With r2SCAN+rVV10, we obtain for Nb2Se3 in P-62c a sliding energy barrier of 0.28 meV/Å^2 and an interlayer sliding barrier (at the harder gap if there are two) of 0.28 meV/Å^2. Calculations on 1T-S2Zr with r2SCAN+rVV10 yield a sliding energy barrier of 2.34 meV/Å^2 and an interlayer sliding barrier (at the harder gap if there are two) of 2.34 meV/Å^2. Calculations on CdI2-type I2V with r2SCAN+rVV10 yield a sliding energy barrier of 1.09 meV/Å^2 and an interlayer sliding barrier (at the harder gap if there are two) of 1.09 meV/Å^2. With r2SCAN+D4, we obtain for Bi2Br2Sc3 in R-3m a sliding energy barrier of 1.02 meV/Å^2 and an interlayer sliding barrier (at the harder gap if there are two) of 1.02 meV/Å^2. With r2SCAN+U+rVV10, we obtain for ClCuH3O3Zn in P21/m a sliding energy barrier of 20.81 meV/Å^2 and an interlayer sliding barrier (at the harder gap if there are two) of 20.81 meV/Å^2. Calculations on BSe in P-62c with r2SCAN+rVV10 yield a sliding energy barrier of 0.06 meV/Å^2 and an interlayer sliding barrier (at the harder gap if there are two) of 0.06 meV/Å^2. With r2SCAN+rVV10, we obtain for Bi5O9Sr in P1 a sliding energy barrier of 11.55 meV/Å^2 and an interlayer sliding barrier (at the harder gap if there are two) of 11.55 meV/Å^2. With r2SCAN+rVV10, we obtain for Nb3Te2 in I4/mmm a sliding energy barrier of 3.90 meV/Å^2 and an interlayer sliding barrier (at the harder gap if there are two) of 3.90 meV/Å^2.